Computed values

GeSbScTe4 (Pnma, No. 62), temperature: 900, bands: hse06, carriers: holes, doping: 19; strained cells' levels (r2SCAN, without spin-orbit coupling); holes' deformation potential: 3.8 eV
MgZnS2 (I-42d), temperature: 600, bands: hse06, carriers: holes, doping: 19; strained cells' levels (r2SCAN, without spin-orbit coupling); holes' deformation potential: 1.0 eV
AsAuTe (C2/c, No. 15), temperature: 300, bands: hse06, carriers: holes, doping: 19; strained cells' levels (r2SCAN, without spin-orbit coupling); holes' deformation potential: 1.9 eV
Ba2IInO3 (P4/nmm, No. 129), temperature: 600, bands: hse06, carriers: holes, doping: 19; strained cells' levels (r2SCAN, without spin-orbit coupling); holes' deformation potential: 2.5 eV
Y2TeSe2 (Immm); strained cells' levels (r2SCAN, without spin-orbit coupling); holes' deformation potential: 1.9 eV